Computed values

Q: What does r2SCAN give for Co<sub>2</sub>LaB<sub>2</sub> (I4/mmm, no. 139) (at 12 GPa)?
A: The ρλ along the c-axis is 10.36 10⁻¹⁶ Ω m².

Q: What does r²SCAN+rVV10 shifted to the HSE06 gap give for C17H17ClN2O3 (P-1)?
A: The principal refractive index at 589 nm (52° from a) is 1.68, the n (λ = 589 nm, E at 23° to c) is 1.74 and the refractive index for 589 nm light polarised at an angle of 30° to the b-axis is 1.97.

Q: What does HSE06 give for CdHg<sub>2</sub>Se<sub>2</sub>S (P3m1, no. 156)?
A: The computed smallest direct gap is 0.35 eV and the computed fundamental gap including spin–orbit effects is 0.23 eV.

Q: What does r2SCAN give for KEuW2O8 (C2/c)?
A: The conduction-band density-of-states effective mass is 16 m_e, the effective density of states in the conduction band at room temperature is 1.6e+21 per cm³, the energy difference from the first conduction band to the next with the same spin is 0.02 eV, the valence-band hole effective mass is 9.1 m_e, the DOS effective mass m*<sub>DOS</sub> (holes) is 6.9 m_e and the valence-band effective DOS at room temperature is 4.5e+20 per cm³.

Q: What does r2SCAN give for Al<sub>5</sub>AuNiLa (Imm2, no. 44)?
A: The 5d-projected local density of states at the Fermi level per eV per lanthanum atom is 0.46, the 4f-projected local density of states at the Fermi level per eV per lanthanum atom is 0.099, the 3d-projected local density of states at the Fermi level per eV per nickel atom is 0.27, the 5d-projected local density of states at the Fermi level per eV per gold atom is 0.064 and the 3p-projected local density of states at the Fermi level per eV per aluminum atom is 0.21.

Task: estimate the r²SCAN with HSE06 band edges result for the Pt<sub>2</sub>Si/InAs(110) interface (remark: this method failed a lab check: a barrier's change between two contacts on one III–V crystal; this method failed a lab check: a barrier's change between two nitrides or other such compounds on Si or Ge).
Answer: Schottky barrier height for electrons -0.54 eV and Schottky barrier height for holes 0.79 eV

Q: What does PBEsol give for AuIr<sub>3</sub> (R-3m, no. 166) (+2% biaxial strain in the (0001) plane, other dimensions held)?
A: The lowest ω<sub>opt</sub>(Γ) (< 0 if imaginary) is 59.10 cm^-1.

Task: estimate the r²SCAN+U result for NpCoSrO<sub>5</sub> (C2/c, no. 15).
Answer: energy above the ground-state hull 71 meV per atom and ρ 6.31 g/cm3

Task: estimate the r2SCAN result for Y2RuZn (P4/mmm).
Answer: Im ε<sub>inter</sub> at ħω = 3 eV 12 and Im ε<sub>inter</sub> at ħω = 5 eV 9.0

Q: What does r²SCAN+rVV10 give for Ge<sub>2</sub>Te<sub>3</sub> (P-31m, no. 162)?
A: The adhesion energy per unit area on MgO(001) at the r²SCAN+rVV10 level is 0.33 J m-2.

Q: What does r2SCAN give for ZrSc<sub>3</sub>C<sub>2</sub>Se<sub>2</sub> (P3m1, no. 156)?
A: The absorption cross section per particle volume (C<sub>abs</sub>/V) for a small sphere immersed in water, 400 to 700 nm is 12 μm²/μm³ and the absorption cross section per particle volume (C<sub>abs</sub>/V) for a small sphere immersed in water, 700 to 1350 nm is 3.1 μm²/μm³.

Task: estimate the r2SCAN result for TaLuB<sub>4</sub> (Immm, no. 71).
Answer: optical dielectric constant (real part, 633 nm) -0.78 and Im(ε) at 633 nm 21